Computed values

[r2SCAN] Y2MoRu5B2 (P4/mbm), 99Ru Mössbauer spectrum: average isomer shift relative to Ru metal = -0.15 mm/s
[r2SCAN] Sc-Nb-Ru compound Sc5NbRu6 (Immm), ruthenium-99 Mössbauer spectra: average isomer shift relative to Ru metal = -0.09 mm/s
[r2SCAN] Zr3Ru5B2 (zirconium ruthenium boride) (P4/mbm), ruthenium-99 Mössbauer spectra: average isomer shift relative to Ru metal = -0.16 mm/s
[r2SCAN+rVV10] K2AgRuBr6 (potassium silver ruthenium bromide) (R-3m), ruthenium-99 Mössbauer spectra: average isomer shift relative to Ru metal = -0.75 mm/s